{"formula": "Sr3Co2O5(OH)2", "sg": "P-1", "xc": "r2SCAN+rVV10", "unit-cell volume [Å³]": 328.2, "number of formula units Z": 2}